Computed values

r2SCAN with HSE06 band edges run on monoclinic Ca₄N₄Si (P2₁/c, no. 14), point defect Si_{N}, at (0.4, 0.53, 0.6) on a 4e lattice site (remark: further charges may be stable) finished: acceptor ionization energy (0/−) = 1.82 eV, (0/−) acceptor level below the conduction band = 0.64 eV
PBE0 run on c-BN, nearest-neighbor V_{N}–Hᵢ pair (remark: v_N–H_i(-1) can rearrange into a lower defect; v_N–H_i can rearrange into a lower defect) finished: acceptor ionization energy (0/−) = 5.52 eV
DD-RSH-CAM run on triclinic ordered Ge₀.₃₁₂₅Si₀.₆₈₇₅ (P1, no. 1), point defect Al_{Ge}, Wyckoff site 1a, x = 0.49, y = 0.43, z = 0.69 finished: acceptor ionization energy (0/−) = 0.03 eV, (0/−) acceptor level below the conduction band = 0.97 eV
r2SCAN+rVV10 with HSE06 band edges run on orthorhombic Ge₄Se₉ (Pca2₁, no. 29), point defect Br_{Se}, Wyckoff site 4a, x = 0.15, y = 0.34, z = 0.48 finished: (+/0) donor level above the valence band = 1.26 eV, donor ionization energy (+/0) = 1.02 eV, acceptor ionization energy (0/−) = 1.26 eV, (0/−) acceptor level below the conduction band = 1.01 eV
DD-RSH-CAM run on chalcopyrite MgSiP2 (I-42d), As on Si's site finished: (+/0) donor level above the valence band = 1.89 eV, donor ionization energy (+/0) = 0.29 eV
DD-RSH-CAM run on ZnIn2TeSe3 (P1), Te vacancy finished: (2+/0) transition level above the valence band = 0.54 eV, (2+/0) transition level below the conduction band = 1.44 eV
HSE06 hybrid DFT run on PbFCl-type FNdS, point defect V_{F} (remark: 4f levels left out) finished: (+/0) donor level above the valence band = 2.13 eV, donor ionization energy (+/0) = 0.02 eV
DD-RSH-CAM run on monoclinic As₂S₂Se (P2₁/c, no. 14), point defect F_{Se} finished: (+/0) donor level above the valence band = 1.20 eV, donor ionization energy (+/0) = 0.76 eV, acceptor ionization energy (0/−) = 1.51 eV, (0/−) acceptor level below the conduction band = 0.44 eV
r2SCAN with HSE06 band edges run on Sr2MgMoO6 (I4/m), Mn on Mg's site finished: (5+/4+) transition level above the valence band = 0.58 eV, (5+/4+) transition level below the conduction band = 2.96 eV, (4+/3+) transition level above the valence band = 0.81 eV, (4+/3+) transition level below the conduction band = 2.73 eV, (3+/2+) triple donor level above the valence band = 0.85 eV, (3+/2+) triple donor level below the conduction band = 2.69 eV
HSE06 hybrid DFT run on triclinic Ba₃Nb₂O₁₈P₄ (P1̄, no. 2), point defect Ti_{Nb} (remark: further charges may be stable) finished: (+/−) transition level above the valence band = 1.25 eV, (+/−) transition level below the conduction band = 3.64 eV
HSE06 hybrid DFT run on trigonal CsO₁₂Se₂Ta₃ (P3̄m1, no. 164), point defect Hᵢ finished: (+/−) transition level above the valence band = 4.03 eV, (+/−) transition level below the conduction band = 0.12 eV
HSE06 hybrid DFT run on orthorhombic Ba₂Bi₂Ca (Cmc2₁, no. 36), point defect C_{Bi}, Wyckoff site 4a, x = 0, y = 0.18, z = 0.74 finished: acceptor ionization energy (0/−) = 0.90 eV, (0/−) acceptor level below the conduction band = 0.47 eV
r2SCAN+rVV10 with HSE06 band edges run on monoclinic As₂Ba₂Ge (P2₁/c, no. 14), point defect Se_{As}, at (0.24, 0.6, 0.66) on a 4e lattice site (remark: further charges may be stable) finished: (+/−) transition level above the valence band = 0.66 eV, (+/−) transition level below the conduction band = 0.25 eV
r2SCAN with HSE06 band edges run on beta-Mg₂O₇P₂ (C2/m, no. 12), point defect Cu_{Mg} finished: acceptor ionization energy (0/−) = 4.08 eV, (0/−) acceptor level below the conduction band = 3.42 eV
r2SCAN with HSE06 band edges run on monoclinic O₉Te₂V₂ (P2₁/c, no. 14), point defect Vac_{V}, at (0.29, 0.54, 0.26) on a 4e lattice site finished: (3+/2+) triple donor level above the valence band = 0.02 eV, (3+/2+) triple donor level below the conduction band = 3.21 eV, (3−/5−) transition level above the valence band = 2.40 eV, (3−/5−) transition level below the conduction band = 0.83 eV
HSE06 hybrid DFT run on monoclinic Ba₂GeSe₂Te₂ (P2₁/m, no. 11), point defect Se_{Ge} (remark: further charges may be stable) finished: (2+/0) transition level above the valence band = 0.28 eV, (2+/0) transition level below the conduction band = 1.27 eV
r2SCAN with HSE06 band edges run on trigonal BaO₆PdTe (P312, no. 149), point defect Pd_{Ba} (remark: further charges may be stable) finished: acceptor ionization energy (0/−) = 2.38 eV, (0/−) acceptor level below the conduction band = 0.94 eV, (−/2−) double acceptor level above the valence band = 2.99 eV, (−/2−) double acceptor level below the conduction band = 0.33 eV
r2SCAN+rVV10 with HSE06 band edges run on CdI2-type Se₂Zr, point defect Zrᵢ (remark: further charges may be stable) finished: (4+/3+) transition level above the valence band = 0.82 eV, (4+/3+) transition level below the conduction band = 0.14 eV, (3+/2+) triple donor level above the valence band = 0.89 eV, (3+/2+) triple donor level below the conduction band = 0.08 eV, (2+/+) double donor level above the valence band = 0.93 eV, (2+/+) double donor level below the conduction band = 0.03 eV
r2SCAN with HSE06 band edges run on Zn3BeSe4 (I-42m), Al on Be's site finished: (+/0) donor level above the valence band = 2.95 eV, donor ionization energy (+/0) = 0.03 eV
HSE06 hybrid DFT run on orthorhombic Cl₂O₂W (Pmc2₁, no. 26), point defect Hᵢ (remark: further charges may be stable) finished: (+/0) donor level above the valence band = 2.44 eV, donor ionization energy (+/0) = 0.76 eV
HSE06 hybrid DFT run on anatase O₂Ti, point defect Ruᵢ (remark: further charges may be stable) finished: (3+/2+) triple donor level above the valence band = 2.49 eV, (3+/2+) triple donor level below the conduction band = 1.17 eV, (2+/0) transition level above the valence band = 3.63 eV, (2+/0) transition level below the conduction band = 0.03 eV
HSE06 hybrid DFT run on a-In₀.₄O₀.₆, point defect Nᵢ, average over sites (remark: this method failed its lab check; a learned potential made the glass; often metastable) finished: (2−/3−) triple acceptor level above the valence band = 2.33 eV, (2−/3−) triple acceptor level below the conduction band = -0.22 eV, (+/−) transition level above the valence band = 2.54 eV, (+/−) transition level below the conduction band = -0.43 eV, (0/2−) transition level above the valence band = 2.76 eV, (0/2−) transition level below the conduction band = -0.65 eV
r2SCAN with HSE06 band edges run on tetragonal Cs₃H₅Zn (I4/mcm, no. 140), point defect Liᵢ (remark: further charges may be stable) finished: (+/0) donor level above the valence band = 3.32 eV, donor ionization energy (+/0) = 0.38 eV
r2SCAN with HSE06 band edges run on cristobalite-type BAsO4 (I-4), B on As's site (remark: further charges may be stable) finished: acceptor ionization energy (0/−) = 2.64 eV, (0/−) acceptor level below the conduction band = 4.22 eV, (−/2−) double acceptor level above the valence band = 3.74 eV, (−/2−) double acceptor level below the conduction band = 3.12 eV
r2SCAN with HSE06 band edges run on monoclinic CaGe₄O₉ (C2, no. 5), point defect Hᵢ finished: (+/−) transition level above the valence band = 4.20 eV, (+/−) transition level below the conduction band = 0.97 eV
HSE06 hybrid DFT run on 4H-CSi (P6₃mc, no. 186), nearest-neighbor B_{C}–V_{C} pair (remark: at or just beyond a band edge in HSE06) finished: (−/2−) double acceptor level above the valence band = 3.16 eV, (−/2−) double acceptor level below the conduction band = -0.02 eV
r2SCAN+rVV10 with HSE06 band edges run on rhombohedral In₂S₅Zn₂ (R3m, no. 160), point defect V_{S}, Wyckoff site 3a, x = 0, y = 0, z = 0.95 (remark: further charges may be stable; The perfect crystal gains by a distortion that a defect or a carrier set off in another calculation, so it is probably unstable at 0 K, and these numbers are for the undistorted form) finished: (2+/0) transition level above the valence band = 0.24 eV, (2+/0) transition level below the conduction band = 0.62 eV
r2SCAN meta-GGA run on OZn, nearest-neighbor V_{O}–Hᵢ pair (remark: the atom fills the vacancy) finished: (3+/+) transition level above the valence band = -0.06 eV
r2SCAN with HSE06 band edges run on triclinic Hf₂N₂O (P1, no. 1), point defect V_{N}, Wyckoff site 1a, x = 0.98, y = 0.2, z = 0.92 (remark: further charges may be stable) finished: (3+/2+) triple donor level above the valence band = 1.24 eV, (3+/2+) triple donor level below the conduction band = 1.92 eV, (2+/+) double donor level above the valence band = 1.86 eV, (2+/+) double donor level below the conduction band = 1.31 eV
r2SCAN with HSE06 band edges run on monoclinic Cu₂HfSe₃ (C2/m, no. 12), point defect N_{Se}, Wyckoff position 4i (0.08, 0, 0.83) finished: acceptor ionization energy (0/−) = 0.04 eV, (0/−) acceptor level below the conduction band = 1.23 eV
r2SCAN with HSE06 band edges run on monoclinic Ga₂Na₈O₇ (P2₁/c, no. 14), point defect V_{Ga}, at (0.19, 0.72, 0.15) on a 4e lattice site (remark: further charges may be stable) finished: (2+/+) double donor level above the valence band = 0.62 eV, (2+/+) double donor level below the conduction band = 3.36 eV, (+/0) donor level above the valence band = 1.37 eV, donor ionization energy (+/0) = 2.61 eV, acceptor ionization energy (0/−) = 1.97 eV, (0/−) acceptor level below the conduction band = 2.01 eV
HSE06 hybrid DFT run on A-La₂O₃, point defect Auᵢ (remark: further charges may be stable) finished: (3+/+) transition level above the valence band = 1.52 eV, (3+/+) transition level below the conduction band = 3.76 eV, (+/−) transition level above the valence band = 3.28 eV, (+/−) transition level below the conduction band = 2.00 eV